First-principles data

Sc2HfO5 (C2/c, No. 15)
functional: r2SCAN
lowest optical phonon at the zone centre (negative if imaginary): 111.0 cm⁻¹
mean electronic relative permittivity: 4.259
long-wavelength refractive index (mean over directions): 2.064

thiophosphoryl trifluoride (PSF3) (Pmn2_1, No. 31)
functional: HSE06+D3
lowest optical phonon at the zone centre (negative if imaginary): 31.44 cm⁻¹

WAl (Cmcm, No. 63)
functional: r2SCAN
lowest optical phonon at the zone centre (negative if imaginary): -50.00 cm⁻¹

Hg2Mg2Se3Te (P-4m2, No. 115)
functional: PBEsol
lowest optical phonon at the zone centre (negative if imaginary): 15.34 cm⁻¹

NaGdSe2 (R-3m)
functional: PBEsol
lowest optical phonon at the zone centre (negative if imaginary): 109.1 cm⁻¹

Rb2CaZnF6 (Fm-3m), on the lattice of Rb2CaCdF6
functional: r²SCAN+D3(BJ)
lowest optical phonon at the zone centre (negative if imaginary): 67.13 cm⁻¹
mean electronic relative permittivity: 2.147
long-wavelength refractive index (mean over directions): 1.465
birefringence (extraordinary less ordinary index): 0.000

Lu2Mn3NiGa4 (C222, No. 21)
functional: PBEsol
remark: not the ground state
lowest optical phonon at the zone centre (negative if imaginary): 57.24 cm⁻¹

SnVAsO6 (P312, No. 149)
functional: PET-OMat-S (machine-learned potential)
remark: not the ground state
lowest optical phonon at the zone centre (negative if imaginary): 163.6 cm⁻¹